First-principles data

* Mo2Rh5Pt (Amm2, #38): r2SCAN G 130 GPa, Young's modulus E 340 GPa, Poisson ratio (ν) 0.31, mass density 13.2 g/cm^3, bulk modulus of elasticity 294 GPa, universal anisotropic index 0.08